Computed values

- LaCoH6 (R-3m, no. 166): LDA lowest optical phonon at the zone centre (negative if imaginary) 107.1 cm⁻¹, mean electronic relative permittivity 8.757, long-wavelength refractive index (mean over directions) 2.959, birefringence (extraordinary less ordinary index) 0.050
- stannite copper cadmium germanium selenide: AM05 lowest optical phonon at the zone centre (negative if imaginary) 45.88 cm⁻¹
- RuPt (P4/mmm): PBEsol lowest optical phonon at the zone centre (negative if imaginary) 164.1 cm⁻¹
- NaCl2 (C2/m, no. 12): HSE06 (remark: doubtful: it relaxed to a cell whose proportions differ from the given one's by over 8%) lowest optical phonon at the zone centre (negative if imaginary) 31.65 cm⁻¹
- Ga2NAs (P-4m2, no. 115): PBEsol lowest optical phonon at the zone centre (negative if imaginary) 59.28 cm⁻¹
- indium niobate (InNbO4) (F-43m, no. 216), same cell size and shape as YNbO4: WC lowest optical phonon at the zone centre (negative if imaginary) 115.7 cm⁻¹
- La2Cu2Sn (Immm): PBEsol lowest optical phonon at the zone centre (negative if imaginary) 75.62 cm⁻¹, electron-phonon coupling constant λ 0.504, electrons' mean free path at 300 K 3.636 nm
- CdSnSe2 (P4/mmm): HSEsol lowest optical phonon at the zone centre (negative if imaginary) 38.69 cm⁻¹
- Pt2RhZn (Pmm2, no. 25): SevenNet-0 (machine-learned potential) lowest optical phonon at the zone centre (negative if imaginary) 63.87 cm⁻¹
- tantalum arsenide (TaAs) (I4_1md, no. 109): LDA lowest optical phonon at the zone centre (negative if imaginary) 126.6 cm⁻¹
- CoPt2NiSi2 (R3m, no. 160): HSE06 lowest optical phonon at the zone centre (negative if imaginary) 110.5 cm⁻¹
- ScAgGa (P-6m2), +1.5% uniaxial strain along [1-100], other dimensions held: PBEsol lowest optical phonon at the zone centre (negative if imaginary) 93.14 cm⁻¹
- scheelite-type scandium vanadate, (001) plane strained biaxially by -1.5%: r2SCAN lowest optical phonon at the zone centre (negative if imaginary) 178.4 cm⁻¹, mean electronic relative permittivity 5.518, long-wavelength refractive index (mean over directions) 2.349, birefringence (extraordinary less ordinary index) -0.165
- Cd2HgZnTe4 (R3m, no. 160): Stillinger-Weber (force field) lowest optical phonon at the zone centre (negative if imaginary) 31.02 cm⁻¹
- Hf3Pb (Pm-3m, no. 221): HSE06 lowest optical phonon at the zone centre (negative if imaginary) 89.91 cm⁻¹
- RbAu3Te2 (P-3m1): HSE06 lowest optical phonon at the zone centre (negative if imaginary) 17.49 cm⁻¹
- TiO2(B) (C2/m), +2.25% shear strain between [001] and [010]: PBEsol lowest optical phonon at the zone centre (negative if imaginary) 120.3 cm⁻¹, mean electronic relative permittivity 6.077, long-wavelength refractive index (mean over directions) 2.465; vs expt.: unstrained TiO2 (anatase, I41/amd): refractive index = 2.52 (powder, pigment); unstrained TiO2 (rutile, P42/mnm): electronic permittivity = 7.37 (weighted mean over directions)
- RbBa2TaO5 (Immm, no. 71), (010) plane strained biaxially by +0.8%: PBEsol lowest optical phonon at the zone centre (negative if imaginary) 47.74 cm⁻¹, mean electronic relative permittivity 4.202, long-wavelength refractive index (mean over directions) 2.050
- BaMg2P2 (Fddd, no. 70): PBEsol lowest optical phonon at the zone centre (negative if imaginary) 38.46 cm⁻¹, mean lattice thermal conductivity at 300 K 1.577 W/(m K), mean lattice thermal conductivity at 300 K with a single isotope of each element 1.593 W/(m K)
- CrMoPd8 (P4/m, no. 83), same cell size and shape as CrMoNi8: PET-OMat-S (machine-learned potential) lowest optical phonon at the zone centre (negative if imaginary) 189.9 cm⁻¹
- PtNi5 (P-6m2), -0.75% biaxial strain in the (0001) plane: PBEsol lowest optical phonon at the zone centre (negative if imaginary) 52.06 cm⁻¹
- half-Heusler HfPtGe: PET-OMAD-S (machine-learned potential) lowest optical phonon at the zone centre (negative if imaginary) 169.3 cm⁻¹
- ZnBr3 (C2, no. 5), same cell size and shape as CdBr3: PBEsol lowest optical phonon at the zone centre (negative if imaginary) 22.92 cm⁻¹
- LiZnN (F-43m): PBEsol lowest optical phonon at the zone centre (negative if imaginary) 340.6 cm⁻¹, mean lattice thermal conductivity at 300 K 15.27 W/(m K), mean lattice thermal conductivity at 300 K with a single isotope of each element 18.12 W/(m K)
- MoNi3 (Pmmm): PBEsol lowest optical phonon at the zone centre (negative if imaginary) 115.1 cm⁻¹, electron-phonon coupling constant λ 0.371, electrons' mean free path at 300 K 5.165 nm
- ScAlN2 (R-3m), at 7.5 GPa: PBEsol lowest optical phonon at the zone centre (negative if imaginary) 234.3 cm⁻¹, mean lattice thermal conductivity at 300 K 36.77 W/(m K), lattice thermal conductivity across the c axis at 300 K 37.13 W/(m K), lattice thermal conductivity along the c axis at 300 K 36.06 W/(m K), mean lattice thermal conductivity at 300 K with a single isotope of each element 36.78 W/(m K)
- Ta2CoAl3 (R-3m, no. 166), ε = +1% along [11-20], all other strain components zero: EAM (force field) (remark: doubtful: it relaxed to a cell whose proportions differ from the given one's by over 8%) lowest optical phonon at the zone centre (negative if imaginary) -46.59 cm⁻¹
- Nb2IrAl5 (C2/m, no. 12): PET-OMat-S (machine-learned potential) lowest optical phonon at the zone centre (negative if imaginary) -78.07 cm⁻¹
- F (Fmmm): r2SCAN+D3(BJ) lowest optical phonon at the zone centre (negative if imaginary) -60.35 cm⁻¹
- Ge7C (Cm, no. 8): r2SCAN lowest optical phonon at the zone centre (negative if imaginary) 70.06 cm⁻¹
- β-nickel monoaluminide, under +4.5% shear between [110] and [001]: r2SCAN lowest optical phonon at the zone centre (negative if imaginary) 279.6 cm⁻¹
- Sr2CuAgP2 (P-6m2): PBEsol lowest optical phonon at the zone centre (negative if imaginary) 86.79 cm⁻¹